When cubic HfCdF6 (Fm-3m) is calculated with PBEsol, the strong-absorption edge at α = 10 × 10⁴ cm⁻¹ is 6.893 eV, the optical reflectivity at a wavelength of 589 nm is 3.309 %, the index of refraction at 589 nm is 1.445, the k (589 nm) is 0.000, the index of refraction at 193 nm is 1.760 and the k (193 nm) is 0.015.
We ran r²SCAN+rVV10 on orthorhombic K2GeAs2 (Ibam) (temp. 300 K) and found that its lattice thermal conductivity (κl) along [100] is 1.1 W/m·K, its κL along b is 0.87 W/m·K and its κL,c is 2.5 W/m·K.
When monoclinic Zn3Mg4Ca2 (C2/m) is calculated with r2SCAN, the PDOS(EF) of calcium 3d orbitals per eV per atom of Ca is 0.55 and the PDOS(EF) of zinc 3d orbitals per eV per atom of Zn is 0.005.
We ran PBEsol on orthorhombic Pt7PdZr (Fmm2) and found that its bulk modulus B0 is 259 GPa.